DFT results

Q: What does r²SCAN+rVV10 give for the (100) face of tetragonal LiAl2SbTe2 (I-4m2)?
A: The surface semilocal IP is 5.36 eV and the surface EA (semi-local DFT) is 3.74 eV.

Q: What does r2SCAN give for the (100) face of tetragonal C3S (P4/ncc) (remark: about 2.0 eV more on a face of like energy)?
A: The surface semilocal IP is 4.32 eV and the surface EA (semi-local DFT) is -0.41 eV.

Q: What does r²SCAN+rVV10 give for the (110) face of monoclinic CsDyW2O8 (C2/c) (remark: 4f levels left out)?
A: The surface semilocal IP is 6.11 eV and the surface EA (semi-local DFT) is 2.24 eV.